compound & space group & case & theory & result \\
\hline
glaserite-type K$_{3}$NaSe$_{2}$O$_{8}$ & - & CB electrons & HSE06 with spin–orbit coupling & Seebeck coefficient at 600 K (doping 1e+18 per cm³) -502 μV/K; Seebeck coefficient at 600 K (doping 1e+19 per cm³) -306 μV/K; Seebeck coefficient at 600 K (doping 1e+20 per cm³) -130 μV/K \\
Y$_{3}$SbO$_{7}$ & Cmcm & p-type carriers & HSE06 with spin–orbit coupling & Seebeck coefficient at 600 K (doping 1e+18 per cm³) 662 μV/K; Seebeck coefficient at 600 K (doping 1e+19 per cm³) 464 μV/K; Seebeck coefficient at 600 K (doping 1e+20 per cm³) 271 μV/K; Seebeck coefficient at 600 K (doping 1e+21 per cm³) 107 μV/K \\